First-principles data

Calculations on CaMgAu4 (F-43m) with r2SCAN-L yield a unit cell volume of 495.5 Å³, a number of atoms in the cell of 24 and a volume per atom of 20.65 Å³. With HSE06, we obtain for La4ZnNi3O10 (P-1, #2) a volume of the unit cell (18 atoms) of 236.1 Å³. With r2SCAN+rVV10, we obtain for Rb5PtAs2 (P6_3/mmc, #194) a unit cell volume (16 atoms) of 584.6 Å³. Calculations on KTbS2 (R-3m) with r²SCAN yield a cell volume (hexagonal axes) of 313.4 Å³ and a number of atoms in the cell of 12. Calculations on wurtzite ZnS (P6_3mc, #186) with PBEsol yield a unit cell volume of 77.04 Å³ and a number of atoms in the cell of 4. With PBE+D3, we obtain for Sr4V2O4(Se2O5)(SeO3)4 (Fdd2, #43) a unit cell volume (264 atoms) of 3963 Å³. With r²SCAN, we obtain for Ca6Te2Se3 (C2/m) a unit cell volume (22 atoms) of 669.0 Å³. With optB86b-vdW, we obtain for B2 ScRu a volume of the conventional unit cell (2 atoms) of 32.26 Å³ and a volume per atom of 16.13 Å³. With r²SCAN, we obtain for PbGe2O6 (P312, #149) a volume of the conventional unit cell (Z = 1) of 94.23 Å³. With PBEsol, we obtain for Cu2GaBTe2Se2 (C2, #5) a cell volume of 341.7 Å³ and a number of atoms in the cell of 16. With PBEsol, we obtain for TiGeSi (Fdd2, #43) a unit cell volume (Z = 8) of 350.9 Å³. With vdW-DF2, we obtain for orthorhombic YF3 a volume of the conventional unit cell of 205.9 Å³ and a number of formula units Z of 4. With r²SCAN, we obtain for Mo2CoPt5 (Amm2, #38) a conventional cell volume (Z = 2) of 236.8 Å³ and a volume per atom of 14.80 Å³. Calculations on CoPdCu (P3m1, #156) with MACE-MPA-0 (machine-learned potential) yield a cell volume V of 39.27 Å³ and a number of atoms in the cell of 3. With r²SCAN, we obtain for Lu7Y8ScO16(O2)8 (Cm) a unit cell volume of 1190 Å³ and a number of atoms in the cell of 96. With r²SCAN, we obtain for NaBaOs4P4 (Cmmm) a cell volume of 389.6 Å³ and a number of atoms in the cell of 20.